Simulation summary

formula, space group, method, NN Ca–I separation [angstrom], NN Sn–I separation [angstrom]
CaSn₃I₈, R3̄m, r2SCAN+rVV10, 3.13, 3.18